DFT results

Crystal & Symmetry & Case & Method & Surface electron affinity χ [eV] \\
\hline
Ca3AlN3 & P21/c & (010) surface, ending in 2 Ca over Ca, from the bulk band edges & hybrid DFT (HSE06) & -0.17 \\